{"compound": "(010)-oriented Er3CoSi3 surface", "space_group": "C2/m", "system": "top layer Er3CoSi3, then Er3CoSi3", "method": "r²SCAN", "remark": "4f moments left out", "Co magnetic moment (topmost sites, within atomic spheres) [Bohr magnetons]": 1.31}
{"compound": "Al3N2As", "space_group": "P3m1", "system": "neutral native Al interstitial, 48-atom supercell", "method": "r2SCAN+SOC", "density of states within about 0.4 eV of the Fermi energy [states/eV per atom]": 0.117}
{"compound": "Co4Cu", "space_group": "I4/mmm", "system": "neutral vacant Co site (next to 12 Co), in the copper-rich limit, using a cell of 25 atoms", "method": "HSE", "remark": "doubtful: it includes the strain energy of another functional's geometry", "energy of formation [eV]": 0.78}
{"compound": "LaHfAs2", "space_group": "R-3m", "method": "r²SCAN", "R at λ = 450 nm [%]": 38, "R at λ = 550 nm [%]": 38, "R at λ = 633 nm [%]": 33, "R at λ = 650 nm [%]": 32}